Simulation summary

formula	space group	theory	E(VB) − E(VB−1) [eV]
H3O8PRb2Se	Pc	r²SCAN	0.00